First-principles data

compound, symmetry, functional, result
Ti₂Rb₂O₅, #12, r2SCAN shifted to the HSE06 gap, refractive index at 589 nm (along b) 1.81; refractive index at 589 nm (nearly perpendicular to the bc plane) 1.86; refractive index at 589 nm (at 7° from c) 1.94
SbI₃Cl₈, #2, r2SCAN+rVV10 shifted to the HSE06 gap, refractive index at 589 nm (at 30° from b) 1.87; refractive index at 589 nm (at 22° from c) 2.49; refractive index at 589 nm (at 40° from a) 2.65
HfRb₂Sb₂O₆, #12, r2SCAN+rVV10 shifted to the HSE06 gap, refractive index at 589 nm (along c) 1.84; refractive index at 589 nm (along b) 1.93; refractive index at 589 nm (perpendicular to the bc plane) 1.94
CsGeH, P21/m, r2SCAN+rVV10 shifted to the HSE06 gap, refractive index at 589 nm (along a) 2.43; refractive index at 589 nm (perpendicular to the ab plane) 2.78; refractive index at 589 nm (along b) 4.07
PtCs₂, #194, r2SCAN shifted to the HSE06 gap, refractive index at 589 nm (across c) 3.10; refractive index at 589 nm (along c) 3.07
C₁₁H₁₆O₈, #4, r2SCAN+rVV10 shifted to the HSE06 gap, refractive index at 589 nm (along b) 1.56; refractive index at 589 nm (at 33° from a) 1.60; refractive index at 589 nm (at 40° from c) 1.72
C₁₄H₂₄N₆Rb₂, #2, r2SCAN+rVV10 shifted to the HSE06 gap, refractive index at 589 nm (at 28° from b) 1.64; refractive index at 589 nm (at 13° from a) 1.80; refractive index at 589 nm (at 24° from c) 2.36
CaPdSeO6, P312, r2SCAN shifted to the HSE06 gap, refractive index at 589 nm (across c) 2.41; refractive index at 589 nm (along c) 2.07
TcInI₆, #12, r2SCAN+rVV10 shifted to the HSE06 gap, refractive index at 589 nm (at 35° from c) 2.71; refractive index at 589 nm (along b) 2.66; refractive index at 589 nm (at 30° from a) 2.75
EuOHI, #12, r2SCAN shifted to the HSE06 gap, refractive index at 589 nm (along b) 1.95; refractive index at 589 nm (nearly perpendicular to the ab plane) 1.96; refractive index at 589 nm (at 8° from a) 1.96
Sn₃Zn₂O₈, #12, r2SCAN shifted to the HSE06 gap, refractive index at 589 nm (perpendicular to the bc plane) 1.92; refractive index at 589 nm (along c) 1.96; refractive index at 589 nm (along b) 1.97
PtTeIBr, #11, r2SCAN+rVV10 shifted to the HSE06 gap, refractive index at 589 nm (at 3° from a) 4.53; refractive index at 589 nm (along b) 5.41; refractive index at 589 nm (nearly perpendicular to the ab plane) 5.64
KOsH2Br8, P-1, r2SCAN+rVV10 shifted to the HSE06 gap, refractive index at 589 nm (at 24° from a) 2.32; refractive index at 589 nm (at 36° from b) 2.26; refractive index at 589 nm (nearly perpendicular to the ab plane) 2.47
C₆H₃ClN₂O₅, #4, r2SCAN+rVV10 shifted to the HSE06 gap, refractive index at 589 nm (at 53° from c) 1.70; refractive index at 589 nm (along b) 2.05; refractive index at 589 nm (at 31° from a) 2.31
InSb₂S₄F, #12, r2SCAN+rVV10 shifted to the HSE06 gap, refractive index at 589 nm (at 3° from c) 3.08; refractive index at 589 nm (nearly perpendicular to the bc plane) 3.73; refractive index at 589 nm (along b) 3.89
ordered K₀.₅Na₀.₅TlO, #8, r2SCAN shifted to the HSE06 gap, refractive index at 589 nm (at 7° from c) 2.44; refractive index at 589 nm (along b) 2.50; refractive index at 589 nm (nearly perpendicular to the bc plane) 2.53
Rb₂NaCmF₆, #87, r2SCAN shifted to the HSE06 gap, refractive index at 589 nm (across c) 1.47; refractive index at 589 nm (along c) 1.48
C10H13AgO2S2, P-1, r2SCAN+rVV10 shifted to the HSE06 gap, refractive index at 589 nm (at 31° from b) 1.65; refractive index at 589 nm (at 14° from c) 1.88; refractive index at 589 nm (at 7° from a) 1.93
ULiRb₂Se₄, #10, r2SCAN+rVV10 shifted to the HSE06 gap, refractive index at 589 nm (at 45° from c) 2.36; refractive index at 589 nm (at 28° from a) 2.72; refractive index at 589 nm (along b) 2.81